NiGeIrO6 [P-31c] was studied in r2SCAN+U, where its E above hull equals 89 meV per atom, its ρ equals 7.52 g cm⁻³ and its energy of formation including the spin-orbit interaction equals -1.235 eV per atom.

Within HSE06, Gd4FeO4Se4 [#12] is found to have a calculated bandgap energy of 0.18 eV.

Within r²SCAN, Mn2AlC (manganese aluminum carbide) [#194] is found to have a ΔHf of -0.20 eV per atom.

Within PBEsol+DMFT at 600 K with J = 0 eV and a fixed double counting, Ge2VN4 [#194] (j: 0.0, double counting: fixed, bands: pbesol, kelvin: 600) is found to have a magnetic-ion PDOS normalized to the total DOS at the poorer DMFT gap edge (0 when the gap is absent or determined by a wide band) of 0.00 %.

Experiment gives SnO (P4/nmm) a refractive index of 2.78 (at 589 nm). Within r2SCAN+rVV10 shifted to the HSE06 gap, SnO (stannous oxide) [#87] is found to have a zero-frequency electronic refractive index of 2.41, a high-frequency dielectric constant of 5.83, a n at 589 nm of 2.62, a Δn (long-wavelength limit) of 0.208, a Δn at 589 nm of 0.430 and a lowest photon energy with direct absorption coefficient α_dir ≥ 1 μm⁻¹ of 1.86 eV.

Sc6TaO12 (scandium tantalum oxide) [#148] was studied in r²SCAN, where its mean Sc Bader volume equals 8.4 Å^3, its mean Ta Bader volume equals 8.9 Å^3 and its mean O Bader volume equals 13.1 Å^3.

Experiment gives CuAs2O4 (P42/mbc) a density of 4.49 g/cm³ (trippkeite, single crystal). Within r2SCAN+U+rVV10, CuAs2O4 [P42/mbc] is found to have a ρ of 4.58 g cm⁻³ and an E_hull (compound itself excluded from the hull) of -6 meV per atom.

Within r²SCAN, ordered Ga0.25Al0.75Sb0.25As0.75 [#156] is found to have a lowest zone-center optical phonon frequency (negative if imaginary) of 50.09 cm^-1.

NbS2 (niobium disulphide) [#187] (+4.5% shear deformation between [11-20] and [1-100]) was studied in rev-vdW-DF2, where its DOS near EF (about ±0.4 eV) equals 0.702 states/eV per atom, its strain energy equals 6.976 meV per atom and its shearing stress equals 2.623 GPa.

Cu5Ge [R32] was studied in SevenNet-0 (machine-learned potential), where its isotropic shear modulus μ (Hill approximation) equals 25.41 GPa, its isotropic Young's modulus in the Voigt–Reuss–Hill (VRH) scheme equals 71.43 GPa, its second-order elastic constant C11 equals 157.1 GPa, its second-order elastic constant C12 equals 114.5 GPa, its second-order elastic constant C13 equals 102.1 GPa and its second-order elastic constant C33 equals 183.8 GPa.

BaMn2As2 (barium manganese arsenide) [#139] was studied in HSE06, where its calculated smallest direct band-gap energy Eg,dir equals 1.33 eV.

Al3RhS6 [R-3] was studied in r²SCAN, where its C11 equals 178 GPa, its C12 equals 50.3 GPa, its C13 equals 50.7 GPa, its C33 equals 134 GPa, its C44 equals 51.2 GPa and its C14 equals -0.1 GPa.